[r2SCAN] hexagonal gallium sesquisulfide: Bader partial charge averaged over Ga sites = 1.32 e, Bader partial charge averaged over S sites = -0.88 e
[r2SCAN] CaAg5SbO6 (P-31c): Bader partial charge averaged over Ag sites = 0.53 e, Bader partial charge averaged over Ca sites = 1.60 e, Bader partial charge averaged over Sb sites = 3.01 e, Bader partial charge averaged over O sites = -1.21 e
[r2SCAN] B4DyV (Pbam): Bader partial charge averaged over Dy sites = 1.63 e, Bader partial charge averaged over V sites = 1.14 e, Bader partial charge averaged over B sites = -0.69 e
[r2SCAN] Fe2RuIr6 (P-1): Bader partial charge averaged over Fe sites = 0.76 e, Bader partial charge averaged over Ru sites = 0.23 e, Bader partial charge averaged over Ir sites = -0.29 e
[r2SCAN] La2NiZn (P21/m): Bader partial charge averaged over La sites = 1.07 e, Bader partial charge averaged over Ni sites = -1.24 e, Bader partial charge averaged over Zn sites = -0.91 e
[r2SCAN] K3PtIn3O8 (R-3m): Bader partial charge averaged over K sites = 0.84 e, Bader partial charge averaged over Pt sites = 1.51 e, Bader partial charge averaged over In sites = 1.88 e, Bader partial charge averaged over O sites = -1.21 e
[r2SCAN] BCu2LaRh2 (Cmm2): Bader partial charge averaged over La sites = 1.51 e, Bader partial charge averaged over Rh sites = -0.58 e, Bader partial charge averaged over Cu sites = -0.13 e, Bader partial charge averaged over B sites = -0.09 e
[r2SCAN] F6LiPbRh (P-31c): Bader partial charge averaged over Li sites = 0.92 e, Bader partial charge averaged over Pb sites = 1.67 e, Bader partial charge averaged over Rh sites = 1.66 e, Bader partial charge averaged over F sites = -0.71 e
[r2SCAN+rVV10] C14H13Cl2NO3 (P-1): Bader partial charge averaged over C sites = 0.21 e, Bader partial charge averaged over H sites = 0.11 e, Bader partial charge averaged over O sites = -1.05 e, Bader partial charge averaged over N sites = -0.68 e, Bader partial charge averaged over Cl sites = -0.24 e
[r2SCAN+rVV10] C17H22N2O2 (P1): Bader partial charge averaged over C sites = 0.13 e, Bader partial charge averaged over H sites = 0.13 e, Bader partial charge averaged over O sites = -1.30 e, Bader partial charge averaged over N sites = -1.22 e
[r2SCAN] MgMnPdPt (I-4m2): Bader partial charge averaged over Mg sites = 1.61 e, Bader partial charge averaged over Mn sites = 0.85 e, Bader partial charge averaged over Pd sites = -0.88 e, Bader partial charge averaged over Pt sites = -1.58 e
[r2SCAN] C2GaGeSc4 (P-6m2): Bader partial charge averaged over Sc sites = 1.66 e, Bader partial charge averaged over Ga sites = -1.11 e, Bader partial charge averaged over Ge sites = -1.13 e, Bader partial charge averaged over C sites = -2.20 e
[r2SCAN] Sc2V2Ge2N (I4/mmm): Bader partial charge averaged over Sc sites = 1.57 e, Bader partial charge averaged over V sites = 1.10 e, Bader partial charge averaged over Ge sites = -1.76 e, Bader partial charge averaged over N sites = -1.83 e
[r2SCAN] Al2ScZr9 (P4/mmm): Bader partial charge averaged over Sc sites = 1.18 e, Bader partial charge averaged over Zr sites = 0.15 e, Bader partial charge averaged over Al sites = -1.28 e
[r2SCAN+rVV10] C18H18N2 (P-1): Bader partial charge averaged over N sites = -1.28 e
[r2SCAN] Pd2Pt (I4/mmm): Bader partial charge averaged over Pd sites = 0.07 e, Bader partial charge averaged over Pt sites = -0.13 e
[r2SCAN+rVV10] Rb2AuAsS4 (P21/m): Bader partial charge averaged over Rb sites = 0.83 e, Bader partial charge averaged over Au sites = 0.08 e, Bader partial charge averaged over As sites = 1.18 e, Bader partial charge averaged over S sites = -0.73 e
[r2SCAN] CoGe2Zr2 (C2/m): Bader partial charge averaged over Zr sites = 1.42 e, Bader partial charge averaged over Co sites = -0.51 e, Bader partial charge averaged over Ge sites = -1.16 e
[r2SCAN] YPd6Al (P4/mmm): Bader partial charge averaged over Y sites = 1.73 e, Bader partial charge averaged over Pd sites = -0.57 e, Bader partial charge averaged over Al sites = 1.68 e
[r2SCAN] V8Mo4Cr (C2/m): Bader partial charge averaged over V sites = 0.42 e, Bader partial charge averaged over Mo sites = -0.78 e, Bader partial charge averaged over Cr sites = -0.24 e
[r2SCAN+rVV10] CeCsS4Si (Pnma): Bader partial charge averaged over Cs sites = 0.84 e, Bader partial charge averaged over Ce sites = 1.93 e, Bader partial charge averaged over Si sites = 2.70 e, Bader partial charge averaged over S sites = -1.37 e
[r2SCAN+rVV10] FrCuZrSe3 (Cmcm): Bader partial charge averaged over Fr sites = 0.81 e, Bader partial charge averaged over Cu sites = 0.34 e, Bader partial charge averaged over Zr sites = 2.03 e, Bader partial charge averaged over Se sites = -1.06 e
[r2SCAN] BaCdO7V2 (Pnma): Bader partial charge averaged over Ba sites = 1.70 e, Bader partial charge averaged over Cd sites = 1.42 e, Bader partial charge averaged over V sites = 2.24 e, Bader partial charge averaged over O sites = -1.08 e
[r2SCAN] AsS6Y3 (Cmc21): Bader partial charge averaged over Y sites = 2.05 e, Bader partial charge averaged over As sites = 0.91 e, Bader partial charge averaged over S sites = -1.18 e